First-principles data

| Crystal | Symmetry | System | Method | Remark | Result | experiment |
|---|---|---|---|---|---|---|
| BaY2S2Se2 | Cccm, No. 66 | - | MACE-MPA-0 (machine-learned potential) | - | lowest optical phonon frequency at Γ (imaginary shown as negative) -50.53 1/cm | - |
| Ba2AgAu3Sb4 | P-4m2 | - | r2SCAN+rVV10 | - | L* value 73; a* value 0.00; CIELAB b* (+ yellow, − blue) -4; C* 4 | - |
| Sr3Ir | Cmcm | - | r2SCAN+rVV10 | - | stiffness coefficient c11 57.7 GPa; stiffness coefficient c12 18.7 GPa; stiffness coefficient c13 19.1 GPa; stiffness coefficient c22 27.4 GPa; stiffness coefficient c23 11.7 GPa; stiffness coefficient c33 43.3 GPa | - |
| CsY(CO3)2 | C2/c, No. 15 | - | r2SCAN + spin-orbit coupling | - | magnitude of the valence-band spin splitting 0.00 meV; k-linear spin-splitting coefficient of the valence band 0.00 eV Å; spin-orbit-induced spin splitting in the conduction band 0.00 meV; conduction-band spin-splitting coefficient α 0.00 eV Å | - |
| Ba2InMoO6 | I4/mmm, No. 139 | - | r2SCAN+U | - | mean Bader atomic volume of barium 21.9 Å^3; mean Bader atomic volume of indium 11.0 Å^3; mean Bader atomic volume of molybdenum 9.2 Å^3; mean Bader atomic volume of oxygen 12.9 Å^3 | - |
| RbCa2NpBr8 | P2/m, No. 10 | - | r2SCAN+U | - | shortest Ca–Br bond length 2.87 angstrom; shortest Np–Br bond length 2.89 angstrom; shortest Rb–Br bond length 3.26 angstrom | - |
| I4/mmm Pt2Si(101) on P3221 SiO2(10-10) | - | - | r2SCAN+rVV10 with HSE06 band edges | this method failed a lab check: a barrier's change between two metals on one substrate | electron barrier height 3.87 eV; hole barrier height 4.00 eV | - |
| Cs3NaCr2Br9 | P-3m1 | - | r2SCAN+U+rVV10 | - | conduction-band effective mass 0.50 m0 | - |
| rhombohedral perovskite BiAlO3 | - | P(Al) defect, 25% P doping | HSE06 | - | calculated largest energy gap near the Fermi level 3.774 eV; calculated E_gap (HOMO-LUMO) 3.774 eV | - |
| LiCa4Ag3 | Pmm2, No. 25 | - | r2SCAN | - | ε′(633 nm) -11; imaginary part of the dielectric constant at a wavelength of 633 nm 5.9 | - |
| Co4Ni15Ga | P4/mmm, No. 123 | - | r2SCAN + spin-orbit coupling | - | MCA constant 0.37 MJ/m³; dimensionless magnetic hardness (κ) 0.71; theoretical maximum energy product 182 kJ/m³; spin magnetization μ₀M 0.96 T | - |
| ZnSe | - | - | AM05 | - | C33 86.6 GPa; C44 40.1 GPa; C66 40.1 GPa | C44 = 39.2 GPa (zinc blende) |
| PtN2O2 | R-3m, No. 166 | P = 1 GPa | r2SCAN+D3(BJ) | - | lowest optical phonon frequency at Γ (imaginary shown as negative) 67.33 1/cm | - |
| Na2Y2O(BO3)2 | P21/c, No. 14 | - | r2SCAN | - | root mean square displacement (RMSD) of Na along the crystallographic a axis at 298 K 0.105 angstrom; Na rms displacement from equilibrium along b, ⟨u_b²⟩^(1/2), at 298 K 0.141 angstrom; u_rms of Na along c at 298 K 0.118 angstrom; root mean square displacement (RMSD) of Y along the crystallographic a axis at 298 K 0.069 angstrom; Y rms displacement from equilibrium along b, ⟨u_b²⟩^(1/2), at 298 K 0.063 angstrom; u_rms of Y along c at 298 K 0.069 angstrom | - |
| Ag2Ga2SeS3 | C2 | interstitial H | r2SCAN with HSE06 band edges | - | transition level (+/−) above E_v 1.64 eV; transition level (+/−) below E_c 0.39 eV | - |
| Tl2CuInF6 | Fm-3m, No. 225 | - | r2SCAN | - | average volume per atom 15.7 A^3/atom | - |
| TlYS2 | R-3m, No. 166 | - | r2SCAN+rVV10 | - | E_above_hull 0.0 meV/atom; cohesive energy per atom 4.95 eV/atom; density ρ 5.76 g/cc; energy of formation including the spin-orbit interaction -1.697 eV/atom | - |
| BaCuSn2 | Cmmm, No. 65 | - | r2SCAN | - | D(E_F) 0.44 per eV per atom | - |
| Bi5Pd2Ge3Sb5O30 | C2, No. 5 | - | Meep, on r2SCAN+rVV10 with the gap of HSE06 | - | WGP extinction ratio at 193 nm 59.6 dB; transmission of the wire grid at 193 nm 28 % | - |
| Ba5AlRh2O11 | Pnma | - | r2SCAN | - | E_above_hull 0.0 meV/atom; cohesive energy per atom 5.34 eV/atom; density ρ 6.09 g/cc | - |
| Ni2Ir | Cmcm, No. 63 | - | r2SCAN + spin-orbit coupling | - | MCA constant 9.31 MJ/m³; magnetocrystalline energy 0.69 meV per magnetic atom; anisotropy field 37 T; dimensionless magnetic hardness (κ) 5.36; theoretical maximum energy product 81 kJ/m³; spin magnetization μ₀M 0.64 T | - |
| TlPt2Se3 | P-3m1 | P on Se's site, in the growth that favours it most | r2SCAN with HSE06 band edges | - | formation energy (E_F = E_g/2) 0.87 eV | - |
| Ba4Ca5 | I4/mmm, No. 139 | - | r2SCAN | - | shortest Ba–Ca bond length 4.03 angstrom; shortest Ca–Ca bond length 4.06 angstrom | - |
| Y2Au6Al | P-3m1, No. 164 | - | r2SCAN | - | D(E_F) 0.37 per eV per atom | - |